Computed values

[HSE06+D3] beta-gallium(II) sulfide: unit-cell volume = 167.0 Å³, number of atoms in the cell = 8, volume per atom = 20.88 Å³
[PBE] tetragonal AuCl3Cs (I4/mmm): unit cell volume = 659.0 Å³, number of atoms in the cell = 20
[HSE12] K2NiF4-type rubidium tetrafluorozincate: cell volume = 237.4 Å³, number of atoms in the cell = 14
[SCAN+rVV10] CdZnSi2Sb2P2 (C2): volume of the unit cell = 380.2 Å³, number of formula units Z = 2, volume per atom = 23.76 Å³
[SG4] Y2ScRh3Ni3In3 (Imm2): volume of the conventional unit cell (Z = 2) = 400.3 Å³
[r²SCAN+rVV10] monoclinic C18H12Cl4 (P2_1/c): cell volume V = 763.0 Å³, number of formula units Z = 2, volume per atom = 11.22 Å³
[r²SCAN] tetragonal AlMg2Rh2 (P4/mmm): cell volume V = 153.8 Å³, number of atoms in the cell = 10, volume per atom = 15.38 Å³
[MACE-MPA-0 (machine-learned potential)] orthorhombic In2LaY3 (Pmc2_1): cell volume (Z = 2) = 356.6 Å³
[r²SCAN] tetragonal GdHPd3 (P4mm): volume of the conventional unit cell (5 atoms) = 72.20 Å³
[r²SCAN] Mn3Fe (Pmmm): unit cell volume (4 atoms) = 52.92 Å³
[r²SCAN+rVV10] orthorhombic BaTe3Ti (Pnma): volume of the conventional unit cell = 630.0 Å³, number of formula units Z = 4
[rev-vdW-DF2] trigonal N4Ta2TiW (P3m1): conventional cell volume = 83.24 Å³, number of atoms in the cell = 8
[PBEsol] wurtzite AlAs (P63mc): unit cell volume = 91.58 Å³, number of atoms in the cell = 4
[r²SCAN] hexagonal Co2Ga3Ti3 (P-62m): volume of the unit cell = 113.5 Å³, number of atoms in the cell = 8
[r²SCAN] triclinic Mg15O48PtTi16 (P1): unit-cell volume = 822.4 Å³, number of atoms in the cell = 80
[SevenNet-0 (machine-learned potential)] orthorhombic CoMn3 (Pmmm): unit-cell volume (Z = 1) = 42.30 Å³
[r²SCAN+U] Lu2NiO4 (Cmc21): unit cell volume = 326.8 Å³, number of formula units Z = 4
[r²SCAN] rhombohedral CdF6Rh (R-3): volume of the conventional unit cell (hexagonal axes) = 327.2 Å³, number of formula units Z = 3
[r²SCAN] orthorhombic KNpO6Ta (Imma): unit-cell volume (36 atoms) = 613.4 Å³
[HSE06+D3(BJ)] Sb5AsP6 (P31m): cell volume V = 282.6 Å³, number of atoms in the cell = 12
[GFN1-xTB (tight binding)] rhombohedral AlGa2In4P7 (R3m): cell volume V (hexagonal axes, 42 atoms) = 1020 Å³
[r²SCAN] calcite-type iron carbonate (remark: not the ground state): unit cell volume (hexagonal axes, Z = 6) = 287.7 Å³
[PBE] zinc-blende ZnSe (F-43m): volume of the conventional unit cell (8 atoms) = 188.2 Å³
[PBEsol] triclinic AgAl5 (P1): unit cell volume (Z = 1) = 98.57 Å³
[r²SCAN] Zr2N2O (C2/m): unit cell volume = 365.7 Å³, number of formula units Z = 6
[PBEsol] CdSb2 (I4122): unit-cell volume (12 atoms) = 367.3 Å³, volume per atom = 30.61 Å³
[PBEsol] tetragonal CoIr4Zr5 (P4/mmm): cell volume = 169.5 Å³, number of atoms in the cell = 10, volume per atom = 16.95 Å³
[r²SCAN] TiTa4Mo (F-43m): volume of the conventional unit cell (Z = 4) = 438.4 Å³, volume per atom = 18.27 Å³
[PBE] trigonal uranium dodecaboride (P-3m1): cell volume V (Z = 1) = 103.5 Å³
[r²SCAN] monoclinic B5CdLaO10 (P2_1/c): unit cell volume (Z = 4) = 669.1 Å³, volume per atom = 9.840 Å³
[optB88-vdW] tetragonal GaTa (P4/mmm): unit cell volume (2 atoms) = 33.40 Å³, volume per atom = 16.70 Å³
[PBEsol] SnGe8Si (Cm): unit cell volume (20 atoms) = 471.2 Å³